Crystal & Space group & Theory & Harmonic lattice specific heat at T = 298 K at the r²SCAN+U level [J/(mol K)] \\
\hline
BeCo2O4 & Fd-3m & r²SCAN+U, harmonic, at constant volume & 107.8 \\
monoclinic Al$_2$VO$_4$(PO$_4$) & C2 & r²SCAN+U, harmonic, at constant volume & 192 \\